DFT results

Q: What does DFT-r2SCAN give for Ag2 Ga1 Ir1 in P4mm?
A: The unit cell volume is 1251 Å³ and the number of atoms in the cell is 80.

Q: What does DFT-r2SCAN give for Li8 O6 Zr1 in R-3?
A: The unit-cell volume (hexagonal axes, 45 atoms) is 397.8 Å³.

Q: What does DFT-HSE06 give for HgCu8 in I4/mmm?
A: The unit cell volume (18 atoms) is 234.1 Å³ and the volume per atom is 13.01 Å³.

Task: estimate the DFT-r2SCAN result for Sc1 Te1 in P6_3/mmc.
Answer: volume of the conventional unit cell 203.4 Å³ and number of atoms in the cell 8